Calculated properties

We ran evGW@r²SCAN on trigonal InN2Sc (#164) and found that its computed lowest direct band-gap energy E_dir is 2.205 eV. We ran r²SCAN+rVV10 on triclinic C15H10ClN3O5 (#2) and found that its n(C 2p) per atom summed over filled states is 2.6, its normalized first moment of the occupied C 2p projected density of states about the VBM is -5.67 eV, its n(H 1s) per atom summed over filled states is 0.6, its normalized first moment of the occupied H 1s projected density of states about the VBM is -6.61 eV, its n(O 2p) per atom summed over filled states is 4.4 and its normalized first moment of the occupied O 2p projected density of states about the VBM is -4.65 eV.